DFT results

[SCAN] MgPbSe2 (space group P-3m1): enthalpy of formation = -0.9 eV per atom
[AMSET without the carriers' screening of phonons (r2SCAN's bands fitted to HSE06's, with spin-orbit coupling)] monoclinic Cu₂Sr₄O₇ (space group P2₁/c): AMSET hole drift mobility at T = 300 K = 9 cm²/Vs, AMSET-calculated p-type power factor maximized over carrier concentration at 300 K = 2.7 μW/(cm K²), AMSET-predicted Seebeck coefficient α at nh = 10¹⁹ cm⁻³ and T = 300 K = 366 uV/K, dimensionless figure of merit at 300 K, optimized over hole concentration, for an assumed phonon thermal conductivity = 0.08, hole mobility μh at 300 K along the second-highest-mobility axis (AMSET) = 9 cm²/Vs, inverse hole lifetime due to polar phonons in the impurity-free crystal at 300 K = 107.1 per ps
[PET-OMAD-S (machine-learned potential)] Sc4AlN5 (space group I4/m) (remark: without LO-TO splitting): top zone-centre optical mode = 603 cm-1
[r2SCAN+rVV10] trigonal BiCu₃ (space group P3̄m1): imaginary dielectric function ε2 (interband only) at 3 eV = 8.2, imaginary dielectric function ε2 (interband only) at 5 eV = 6.7
[r²SCAN] Li2Pd4HgPb (space group R-3m): D(EF) with spin-orbit interaction = 0.42 per eV per atom
[HSE06 + spin-orbit coupling] monoclinic CsTaP₂O₈ (space group C2/m), mobile electrons: maximum PF/τ at 300 K = 6.3 ×10¹⁰ W/(m K² s), maximum PF/τ at 600 K = 16 ×10¹⁰ W/(m K² s), maximum PF/τ at 900 K = 22 ×10¹⁰ W/(m K² s)
[r2SCAN+U] scottyite (Cu₂BaSi₂O₇): mean Ba Bader volume = 24.9 Å^3, mean Cu Bader volume = 11.7 Å^3, mean Si Bader volume = 2.8 Å^3, mean O Bader volume = 14.7 Å^3
[r2SCAN + spin-orbit coupling] orthorhombic PbSe (space group Cmcm) (remark: The undoped crystal's own electrons and holes change the coefficient by 10 μV/K or more up to 10¹⁹ per cm³ at 900 K, and the second set's often at heavier doping and lower temperature too. Those values hang on the gap, and on giving electrons and holes the same relaxation time. r2SCAN usually makes a gap too narrow. HSE06 gives these bands a gap of 0.88 eV): ni at 600 K = 5.5e+16 cm^-3, ni at 900 K = 1.4e+18 cm^-3
[r2SCAN+rVV10] SnGeSe2 (space group Pmn21): mean atomic volume = 25 Å^3/atom
[r2SCAN+rVV10] tetragonal Ca₂BaSbAs (space group P4mm): B/G ratio = 2.93, longitudinal elastic wave velocity (vl) = 3.40 km s⁻¹, shear sound velocity = 1.65 km s⁻¹, average speed of sound = 1.85 km s⁻¹, θD = 162 K, theoretical minimum κL = 0.32 W/(m·K)
[r2SCAN+rVV10] triclinic Bi₈Rh₃Co (space group P1): rigidity modulus = 47 GPa, Young's modulus of elasticity = 121 GPa
[Meep, on r2SCAN with the gap of HSE06] orthorhombic Zn₂BaSb₂ (space group Pnma), gap: HSE06: reticle-induced offset in best focus between two pitches = 13.8 nm, contrast of the reticle's dense line/space pattern = 92.7 %
[r2SCAN+rVV10] monoclinic Y₂LaTl₃Se₆ (space group C2/m): thallium 6s occupation number per atom = 1.9, normalized first moment of the occupied Tl 6s projected density of states about the VBM = -4.82 eV, thallium 6p occupation number per atom = 0.9, lanthanum 5d occupation number per atom = 1.8, lanthanum 4f occupation number per atom = 0.2, normalized first moment of the occupied La 4f projected density of states about the VBM = -1.78 eV
[r²SCAN] monoclinic GaAuIrLa₂ (space group P2₁/m): lanthanum 5d density of states at the Fermi energy per eV per lanthanum atom = 0.94, lanthanum 4f density of states at the Fermi energy per eV per lanthanum atom = 0.11, iridium 5d density of states at the Fermi energy per eV per iridium atom = 0.36, gold 5d density of states at the Fermi energy per eV per gold atom = 0.083, gallium 4s density of states at the Fermi energy per eV per gallium atom = 0.053, gallium 4p density of states at the Fermi energy per eV per gallium atom = 0.81
[r²SCAN] hexagonal Y₄TlS₃ (space group P6₃/mmc): density = 5.87 g/cm^3, energy above the lowest-energy combination of other phases = 4 meV/atom, cohesive energy of the solid = 5.25 eV per atom, DOS at EF = 0.47 per eV per atom
[GGA-PBEsol] orthorhombic Li₄Na₂AsSb (space group Pmm2): electron band mass = 0.23 m0
[r2SCAN with HSE06 band edges] rhombohedral YOF, C at the O position (C(O)) (remark: further charges may be stable): unpaired-spin count for q = +4 = 0.00, unpaired-spin count for q = +2 = 2, unpaired-spin count for q = +1 = 1, unpaired-spin count for q = 0 = 2, unpaired-spin count for q = -1 = 1, unpaired-spin count for q = -2 = 0.00
[r2SCAN + spin-orbit coupling] hexagonal SnAgTm (space group P6₃mc) (remark: The undoped crystal's own electrons and holes change the coefficient by 10 μV/K or more up to 10²⁰ per cm³ at 300 K, up to 10²¹ at 600 K and up to 10²¹ at 900 K, and the second set's often at heavier doping and lower temperature too. Those values, of which some even have their sign reversed, hang on the overlap, and on giving electrons and holes the same relaxation time. r2SCAN can close a real gap. In the DFT code and without spin-orbit coupling, HSE06 gives these bands no gap): undoped a-axis Seebeck coefficient at 300 K = -14 uV/K, undoped a-axis Seebeck coefficient at 600 K = -25 uV/K, undoped a-axis Seebeck coefficient at 900 K = -32 uV/K, intrinsic Seebeck coefficient along the c axis at 300 K = -14 uV/K, intrinsic Seebeck coefficient along the c axis at 600 K = -24 uV/K, intrinsic Seebeck coefficient along the c axis at 900 K = -28 uV/K
[GGA-PBEsol] MoCr (space group Cmmm), (010) surface, 12.8 Å film: WF = 4.7 eV
[r²SCAN] monoclinic BaSO₃ (space group Pm): enthalpy of formation = -2.4 eV per atom; vs experiment: BaSO3 (P21/m): formation enthalpy = -282.6 kcal/mol, or -2.451 eV/atom (298 K)
[r2SCAN+rVV10] C22H34Cu2I2O4S4 (space group C2/m): computed direct gap Eg^dir = 2.58 eV, computed Eg (with SOC) = 2.49 eV
[r2SCAN+rVV10 with HSE06 band edges] hexagonal SrAgP (0001)/tetragonal CaMoO₄ (112) heterojunction: ΔEv (SrAgP relative to CaMoO₄) = 4.61 eV, ΔEc (SrAgP relative to CaMoO₄) = 0.74 eV
[r²SCAN] monoclinic AlZn₃Ca₂ (space group Cm): CIELAB lightness = 86, CIELAB a* = -2, b* value = 7, chroma in the CIE L*a*b* colour space = 7
[HSE06 with spin-orbit coupling where it matters, at 300 K] trigonal Ge₃Te₂Se (space group P3m1): HSE06 electron DOS mass = 0.63 m0